Calculated properties

Nb5In2 (31-1) [C2/m, No. 12]
functional: the study of adsorption in HSE06 (starting from r²SCAN's structures)
energy of nitrogen adsorption with the Heyd–Scuseria–Ernzerhof (HSE06) functional: -2.60 eV